At the r2SCAN meta-GGA level, GaMnY2C (P4/mmm, no. 123) shows an Y 4d partial density of states at the Fermi level per eV per Y atom of 0.47, a Mn 3d partial density of states at the Fermi level per eV per Mn atom of 0.34, a Ga 4s partial density of states at the Fermi level per eV per Ga atom of 0.022, a Ga 4p partial density of states at the Fermi level per eV per Ga atom of 0.39 and a C 2p partial density of states at the Fermi level per eV per C atom of 0.11.
According to r2SCAN meta-GGA, melt-quenched amorphous Hf24.8Ti4Ta2.7Mg2O66.4 (remark: a learned potential made the glass) has a static k value of 20.309.
At the r2SCAN+rVV10 level, YLa2As3 (I4/mmm, no. 139) shows an interband contribution to ε2 at 0.5 eV of 5.3, an interband contribution to ε2 at 0.75 eV of 9.6, an interband contribution to ε2 at 1 eV of 9.1, an interband contribution to ε2 at 1.25 eV of 9.0, an interband contribution to ε2 at 1.5 eV of 9.0 and an interband contribution to ε2 at 2 eV of 8.7.
At the HSE06+D3(BJ) level, CH3Br (P21/c) shows a calculated minimum direct band gap of 5.726 eV.
At the r2SCAN+U level, UGa2NaI8 (P2/m, no. 10) shows a number of electrons in occupied 4s states per Ga atom of 1.7, an EF-referenced center of mass of the occupied Ga 4s partial DOS of -4.13 eV, a number of electrons in occupied 4p states per Ga atom of 1.3, a number of electrons in occupied 6d states per U atom of 2.3, a number of electrons in occupied 5f states per U atom of 2.9 and an EF-referenced center of mass of the occupied U 5f partial DOS of -1.39 eV.
At the PET-OMAD-S (machine-learned potential) level, Al2PSb (P3m1) (remark: without LO-TO splitting) shows a highest optical phonon frequency at Γ of 399 cm⁻¹.
At the r2SCAN meta-GGA level, TiCdO3 (Pmc21, no. 26) shows an electron effective mass of 1.30 mₑ.
At the r2SCAN+rVV10 level, ordered Ba2NI0.2Cl0.8 (R-3m, no. 166) shows an E above hull of 1 meV per atom, an E_coh per atom of 4.24 eV per atom, a mass per unit volume of 5.07 g/cm3 and a formation energy per atom including spin-orbit coupling of -1.591 eV per atom.
According to r2SCAN meta-GGA, PdIr3Y2Ge4 (P-4m2, no. 115) has a lightness in the CIE L*a*b* color space of 76, an a* of 2, a colour coordinate b* of 10 and a C* (CIELAB color) of 11.
According to PET-MAD-S 1.6 (machine-learned potential), ordered In0.4Ga0.4Al0.2N (R3m, no. 160) has an elastic stiffness coefficient c44 of 66.73 GPa, a Poisson's ratio (Voigt–Reuss–Hill average) of 0.291, a HV (empirical estimate) of 12.27 GPa, a vL (polycrystal) of 6.761 km/s, a shear sound speed (polycrystalline) of 3.667 km/s and an elastic-constant Debye temperature TD of 520.6 K.
At the r2SCAN meta-GGA level, MoNiRh2 (Pmmn) shows a principal component of the electric field gradient at the molybdenum site of 2.39 ×10²¹ V/m², a molybdenum electric field gradient (EFG) asymmetry parameter of 0.32, a magnitude of e²qQ/h at the Mo site of 1.27 MHz, a Mo NQR frequency ν_NQR (highest line) of 0.374 MHz, a principal component of the electric field gradient at the nickel site of -2.73 ×10²¹ V/m² and a nickel electric field gradient (EFG) asymmetry parameter of 0.81.
At the PBEsol+DMFT level, Zn4RuLa2 (P4/nmm, no. 129) shows a largest long-lived d-shell local moment in the paramagnetic state of 0.054 Bohr magnetons, an instantaneous d-shell moment (maximum over sites) of 1.431 Bohr magnetons and a quasiparticle mass enhancement of 1.050.
According to WC, HfCu2S2Se (C2/m, no. 12) (remark: doubtful: it includes the strain energy of another functional's geometry) has a ΔHf of -0.84 eV per atom.
At the r2SCAN meta-GGA level, Zn15Mn (P-6m2, no. 187) shows a mass per unit volume of 7.65 g/cm3.
According to r2SCAN + spin-orbit coupling, electrons in ruarsite (RuAsS) (P21/c) (remark: The undoped crystal's own electrons and holes change the coefficient by 10 μV/K or more up to 10¹⁹ per cm³ at 900 K, and the second set's often at heavier doping and lower temperature too. Those values hang on the gap, and on giving electrons and holes the same relaxation time. r2SCAN usually makes a gap too narrow. HSE06 gives these bands a gap of 1.51 eV) has a Seebeck coefficient S at T = 600 K and doping concentration 1e+18 cm⁻³ of -693 μV K⁻¹, a Seebeck coefficient S at T = 600 K and doping concentration 1e+19 cm⁻³ of -496 μV K⁻¹, a Seebeck coefficient S at T = 600 K and doping concentration 1e+20 cm⁻³ of -304 μV K⁻¹ and a Seebeck coefficient S at T = 600 K and doping concentration 1e+21 cm⁻³ of -152 μV K⁻¹.
According to r2SCAN meta-GGA, Ba on GaN(000-1) has an interfacial energy σ of 0.98 J/m².
At the dielectric-dependent PBE0 level, a SiGe3 channel with a Hf0.9Mg0.1O1.9 dielectric (remark: a learned potential made the glass; this method failed its lab check) shows a calculated energy gap of the insulator of 5.992 eV.
According to r2SCAN meta-GGA, AlWV2 (Ama2, no. 40) has a density of states at the Fermi energy including spin-orbit interaction of 0.95 per eV per atom and an E_coh (SOC) of 5.28 eV per atom.
At the r2SCAN+D3(BJ)-ATM level, hexagonal close-packed Ru shows a DOS near EF (about ±0.2 eV) of 0.776 states/eV per atom and an average band velocity magnitude at EF of 6.750 10⁵ m/s.
At the r2SCAN meta-GGA level, a (311) film of Ag (about 10 Å thick, with Al for the outermost Ag) shows a DOS near EF (about ±0.2 eV) of 0.334 states/eV per atom.
At the r2SCAN and r2SCAN+rVV10 level, GaAgTeS (Cc, no. 9) (remark: signs depend on the cell's orientation) shows a Pockels tensor component r62 of 1.09 pm/V, a Pockels tensor component r21 of 0.87 pm/V, a Pockels tensor component r11 of 0.69 pm/V and a Pockels tensor component r33 of -0.68 pm/V.
At the HSE06 hybrid DFT level, the (01-1) surface of triclinic NbRbO3 (outermost layer half a plane of Rb, subsurface O, from the bulk band edges) shows a surface electron affinity χ of 0.50 eV.
According to r2SCAN meta-GGA, SrMg2Pd2 (I4/mmm) has an interband contribution to ε2 at 0.5 eV of 70, an interband contribution to ε2 at 0.75 eV of 47, an interband contribution to ε2 at 1 eV of 30, an interband contribution to ε2 at 1.25 eV of 20, an interband contribution to ε2 at 1.5 eV of 14 and an interband contribution to ε2 at 2 eV of 7.5.
According to r2SCAN meta-GGA, Y4CAsS2 (I4/mmm, no. 139) has an Y 4d partial density of states at the Fermi level per eV per Y atom of 0.32, a C 2p partial density of states at the Fermi level per eV per C atom of 0.10, an As 4s partial density of states at the Fermi level per eV per As atom of 0.002, an As 4p partial density of states at the Fermi level per eV per As atom of 0.098 and a S 3p partial density of states at the Fermi level per eV per S atom of 0.034.